DFT results

Task: estimate the HSEsol result for Ba2CuTeO6 (space group C2/m) (remark: in its own antiferromagnetic order).
Answer: magnetic moment 0.00 μB/formula unit